DFT results

hexagonal magnesium cyanamide (MgCN₂) [P6₃/mmc], oxygen dopant on a nitrogen site by HSE06 -> ε(+/0) − Ev 3.17 eV, donor ionization energy (+/0) 1.80 eV, acceptor ionization energy (0/-) 3.38 eV, Ec − ε(0/-) 1.59 eV
Ga₂O₃ glass, holes trapped by the film itself, mean across sites by HSE06 (remark: this method failed its lab check; a learned potential made the glass) -> ε(2+/+) − Ev 1.37 eV, Ec − ε(2+/+) 2.38 eV, ε(+/0) − Ev 0.84 eV, donor ionization energy (+/0) 2.91 eV, ε(2+/0) − Ev 1.11 eV, Ec − ε(2+/0) 2.64 eV
4H-SiC [P63mc], vacancy of Si next to interstitial O by HSE06 (remark: v_Si–O_i(0) can rearrange into a lower defect; v_Si–O_i can rearrange into a lower defect) -> ε(+/0) − Ev 0.70 eV, donor ionization energy (+/0) 2.44 eV, acceptor ionization energy (0/-) 2.02 eV, Ec − ε(0/-) 1.12 eV
aluminum nitride (AlN), magnesium dopant on an aluminum site neighboring an aluminum monovacancy by r²SCAN (remark: Mg_Al–v_Al can rearrange into a lower defect) -> acceptor ionization energy (0/-) 0.85 eV, ε(-/2-) − Ev 1.81 eV, ε(2-/3-) − Ev 2.42 eV
Hf₂Si₂N₂O₅ glass, boron at an interstitial site, mean across sites by r²SCAN (remark: the same calculation in HSE06 failed its lab check in oxides; a learned potential made the glass) -> ε(3+/2+) − Ev 2.17 eV, ε(2+/+) − Ev 1.31 eV, ε(3+/+) − Ev 1.74 eV
monoclinic ordered Ga₀.₂₅Al₀.₇₅N [Pm], silicon dopant on an aluminum site, Wyckoff 1b, (x, y, z) = (1.0, 0.5, 0.5) by r2SCAN with HSE06 band edges -> ε(+/0) − Ev 4.88 eV, donor ionization energy (+/0) 0.05 eV
rhombohedral MgGa₂Se₂S₂ [R3̄m], gallium monovacancy by r2SCAN+rVV10 with HSE06 band edges (remark: further charges may be stable) -> ε(2+/+) − Ev 0.04 eV, Ec − ε(2+/+) 2.34 eV, ε(+/-) − Ev 1.05 eV, Ec − ε(+/-) 1.32 eV, ε(-/3-) − Ev 1.87 eV, Ec − ε(-/3-) 0.51 eV
RbCu2VS4 [Ama2], Dy on Cu's site, site 4b at 0.25 0.4 0.25 by DD-RSH-CAM (remark: further charges may be stable; 4f levels left out) -> ε(2+/+) − Ev 0.05 eV, Ec − ε(2+/+) 3.01 eV, ε(+/0) − Ev 2.67 eV, donor ionization energy (+/0) 0.40 eV
CaAl2Si2-type BaMg2As2 [P-3m1], Mg vacancy by HSE06 -> ε(-/2-) − Ev 0.54 eV, Ec − ε(-/2-) 1.13 eV
orthorhombic HfSnS₃ [Pnma], interstitial sulfur by HSE06 (remark: further charges may be stable) -> ε(0/2-) − Ev 1.33 eV, Ec − ε(0/2-) 0.34 eV
cubic Rb₂PdF₆ [Fm3̄m], fluorine monovacancy by DD-RSH-CAM -> ε(+/0) − Ev 3.83 eV, donor ionization energy (+/0) 5.35 eV, acceptor ionization energy (0/-) 7.71 eV, Ec − ε(0/-) 1.46 eV
cubic ordered Mg₀.₇₅Zn₀.₂₅O [Pm3̄m], nitrogen dopant on an oxygen site, Wyck. 3d, x/a = 0.5, y/b = 0, z/c = 0 by HSE06 -> acceptor ionization energy (0/-) 1.30 eV, Ec − ε(0/-) 2.90 eV